DFT results

compound	space group	functional	result
LuCu6O8	Fm-3m	r2SCAN	states at the Fermi level per eV per atom of its element (Lu 5d) 0.005; states at the Fermi level per eV per atom of its element (Lu 4f) 0.003; states at the Fermi level per eV per atom of its element (Cu 3d) 0.10; states at the Fermi level per eV per atom of its element (O 2p) 0.087
La2ZnIn3	Cm	r2SCAN	states at the Fermi level per eV per atom of its element (La 5d) 0.59; states at the Fermi level per eV per atom of its element (La 4f) 0.065; states at the Fermi level per eV per atom of its element (Zn 3d) 0.007; states at the Fermi level per eV per atom of its element (In 5s) 0.024; states at the Fermi level per eV per atom of its element (In 5p) 0.16
La2PtCu3Ga4	P-4m2	r2SCAN	states at the Fermi level per eV per atom of its element (La 5d) 1.03; states at the Fermi level per eV per atom of its element (La 4f) 0.085; states at the Fermi level per eV per atom of its element (Pt 5d) 0.40; states at the Fermi level per eV per atom of its element (Cu 3d) 0.15; states at the Fermi level per eV per atom of its element (Ga 4s) 0.041; states at the Fermi level per eV per atom of its element (Ga 4p) 0.58
Ba8Bi10O27	R-3	r2SCAN	states at the Fermi level per eV per atom of its element (Ba 5d) 0.003; states at the Fermi level per eV per atom of its element (Bi 6s) 0.073; states at the Fermi level per eV per atom of its element (Bi 6p) 0.020; states at the Fermi level per eV per atom of its element (O 2p) 0.064
Ca2Pt2Sb	C2/c	r2SCAN	states at the Fermi level per eV per atom of its element (Ca 3d) 0.24; states at the Fermi level per eV per atom of its element (Pt 5d) 0.30; states at the Fermi level per eV per atom of its element (Sb 5s) 0.018; states at the Fermi level per eV per atom of its element (Sb 5p) 0.53
Ba2MgZn4Ge3	P-4m2	r2SCAN	states at the Fermi level per eV per atom of its element (Ba 5d) 0.41; states at the Fermi level per eV per atom of its element (Zn 3d) 0.009; states at the Fermi level per eV per atom of its element (Ge 4s) 0.019; states at the Fermi level per eV per atom of its element (Ge 4p) 0.30
Zr6NiP2	P-62m	r2SCAN	states at the Fermi level per eV per atom of its element (Zr 4d) 0.84; states at the Fermi level per eV per atom of its element (Ni 3d) 0.43; states at the Fermi level per eV per atom of its element (P 3p) 0.098
Zr3Co6Ge2	Im-3m	r2SCAN	states at the Fermi level per eV per atom of its element (Zr 4d) 0.85; states at the Fermi level per eV per atom of its element (Co 3d) 0.74; states at the Fermi level per eV per atom of its element (Ge 4s) 0.007; states at the Fermi level per eV per atom of its element (Ge 4p) 0.22
HfCrGe	Pnma	r2SCAN	states at the Fermi level per eV per atom of its element (Hf 5d) 0.72; states at the Fermi level per eV per atom of its element (Cr 3d) 0.66; states at the Fermi level per eV per atom of its element (Ge 4s) 0.013; states at the Fermi level per eV per atom of its element (Ge 4p) 0.16
ScMnRhPt	F-43m	r2SCAN	states at the Fermi level per eV per atom of its element (Sc 3d) 0.28; states at the Fermi level per eV per atom of its element (Mn 3d) 0.10; states at the Fermi level per eV per atom of its element (Rh 4d) 0.35; states at the Fermi level per eV per atom of its element (Pt 5d) 0.18
Mg3Ir4Ge4	Immm	r2SCAN	states at the Fermi level per eV per atom of its element (Ir 5d) 0.26; states at the Fermi level per eV per atom of its element (Ge 4s) 0.035; states at the Fermi level per eV per atom of its element (Ge 4p) 0.23
Zr7Rh3	P63mc	r2SCAN	states at the Fermi level per eV per atom of its element (Zr 4d) 1.00; states at the Fermi level per eV per atom of its element (Rh 4d) 0.28
Y2WCrSi2C	Cm	r2SCAN	states at the Fermi level per eV per atom of its element (Y 4d) 0.29; states at the Fermi level per eV per atom of its element (W 5d) 0.32; states at the Fermi level per eV per atom of its element (Cr 3d) 0.69; states at the Fermi level per eV per atom of its element (Si 3p) 0.068; states at the Fermi level per eV per atom of its element (C 2p) 0.053
SrLa2InO	P4/mmm	r2SCAN+rVV10	states at the Fermi level per eV per atom of its element (Sr 4d) 0.39; states at the Fermi level per eV per atom of its element (La 5d) 0.73; states at the Fermi level per eV per atom of its element (La 4f) 0.077; states at the Fermi level per eV per atom of its element (In 5s) 0.001; states at the Fermi level per eV per atom of its element (In 5p) 0.031; states at the Fermi level per eV per atom of its element (O 2p) 0.015
Ca2Rh3Cu	R-3m	r2SCAN	states at the Fermi level per eV per atom of its element (Ca 3d) 0.11; states at the Fermi level per eV per atom of its element (Rh 4d) 1.05; states at the Fermi level per eV per atom of its element (Cu 3d) 0.18
Sr2Zn2Si3	Cmcm	r2SCAN	states at the Fermi level per eV per atom of its element (Sr 4d) 0.29; states at the Fermi level per eV per atom of its element (Zn 3d) 0.007; states at the Fermi level per eV per atom of its element (Si 3p) 0.19
BaNi3S3	P63/m	r2SCAN	states at the Fermi level per eV per atom of its element (Ba 5d) 0.088; states at the Fermi level per eV per atom of its element (Ni 3d) 0.51; states at the Fermi level per eV per atom of its element (S 3p) 0.21
Y5Bi4Te	I4/m	r2SCAN+rVV10	states at the Fermi level per eV per atom of its element (Y 4d) 0.37; states at the Fermi level per eV per atom of its element (Bi 6s) 0.002; states at the Fermi level per eV per atom of its element (Bi 6p) 0.068; states at the Fermi level per eV per atom of its element (Te 5s) 0.002; states at the Fermi level per eV per atom of its element (Te 5p) 0.039
PdTeSe	P21/m	r2SCAN	states at the Fermi level per eV per atom of its element (Pd 4d) 0.32; states at the Fermi level per eV per atom of its element (Te 5s) 0.037; states at the Fermi level per eV per atom of its element (Te 5p) 0.37; states at the Fermi level per eV per atom of its element (Se 4p) 0.43
BaSr5Ag6	Cmmm	r2SCAN	states at the Fermi level per eV per atom of its element (Ba 5d) 1.39; states at the Fermi level per eV per atom of its element (Sr 4d) 1.03; states at the Fermi level per eV per atom of its element (Ag 4d) 0.035
Sr3Rh7Si2	R-3m	r2SCAN	states at the Fermi level per eV per atom of its element (Sr 4d) 0.23; states at the Fermi level per eV per atom of its element (Rh 4d) 0.74; states at the Fermi level per eV per atom of its element (Si 3p) 0.22
Pd7InBi2As2	C2/m	r2SCAN	states at the Fermi level per eV per atom of its element (As 4p) 0.53
La2NiGaSi2	Imm2	r2SCAN	states at the Fermi level per eV per atom of its element (La 5d) 0.64; states at the Fermi level per eV per atom of its element (La 4f) 0.064; states at the Fermi level per eV per atom of its element (Ni 3d) 0.50; states at the Fermi level per eV per atom of its element (Ga 4s) 0.030; states at the Fermi level per eV per atom of its element (Ga 4p) 0.29; states at the Fermi level per eV per atom of its element (Si 3p) 0.26
Y3PtCu3	Imm2	r2SCAN	states at the Fermi level per eV per atom of its element (Y 4d) 1.10; states at the Fermi level per eV per atom of its element (Pt 5d) 0.15; states at the Fermi level per eV per atom of its element (Cu 3d) 0.080
stannous telluride	Cmcm	r2SCAN+rVV10	states at the Fermi level per eV per atom of its element (Sn 5s) 0.001; states at the Fermi level per eV per atom of its element (Sn 5p) 0.013; states at the Fermi level per eV per atom of its element (Te 5s) 0.001; states at the Fermi level per eV per atom of its element (Te 5p) 0.002
Rh2Ga3	P-3m1	r2SCAN	states at the Fermi level per eV per atom of its element (Rh 4d) 0.73; states at the Fermi level per eV per atom of its element (Ga 4s) 0.055; states at the Fermi level per eV per atom of its element (Ga 4p) 0.36
CaBi2Cu2O4Te2	I4/mmm	r2SCAN+rVV10	states at the Fermi level per eV per atom of its element (Te 5p) 0.55
Mn2NiSn3	Cmmm	r2SCAN	states at the Fermi level per eV per atom of its element (Mn 3d) 0.76; states at the Fermi level per eV per atom of its element (Ni 3d) 0.52; states at the Fermi level per eV per atom of its element (Sn 5s) 0.043; states at the Fermi level per eV per atom of its element (Sn 5p) 0.32
AgIrO4	P-1	r2SCAN	states at the Fermi level per eV per atom of its element (Ag 4d) 0.21; states at the Fermi level per eV per atom of its element (Ir 5d) 0.55; states at the Fermi level per eV per atom of its element (O 2p) 0.22
ScZrAg6	C2/m	r2SCAN	states at the Fermi level per eV per atom of its element (Sc 3d) 1.01; states at the Fermi level per eV per atom of its element (Zr 4d) 1.30; states at the Fermi level per eV per atom of its element (Ag 4d) 0.056
NiPt	R-3m	r2SCAN	states at the Fermi level per eV per atom of its element (Ni 3d) 0.59; states at the Fermi level per eV per atom of its element (Pt 5d) 0.49
NbRh2	Cmmm	r2SCAN	states at the Fermi level per eV per atom of its element (Nb 4d) 0.74; states at the Fermi level per eV per atom of its element (Rh 4d) 0.42